Simulation summary

compound; symmetry; case; functional; volumetric heat capacity at constant volume [MJ/(m³ K)]
Mo2Si4O23P4; #2; absolute temperature 300 K; r2SCAN+U; 1.86